DFT results

Crystal  Space group  Theory  Result
Rb₂SbCl₆  C2/m  r2SCAN  volume of the unit cell 1073 Å³; number of atoms in the cell 36; volume per atom 29.80 Å³
Au₃MnSr₂Sb₄  P4̄m2  r²SCAN+rVV10  unit cell volume (Z = 1) 253.7 Å³